Simulation summary

1. Cu4CdZnO8 (space group I-4), temperature: 900, bands: hse06, carriers: electrons, doping: 19: perturbation theory (r2SCAN) ε<sub>∞</sub> (AMSET input) 10.2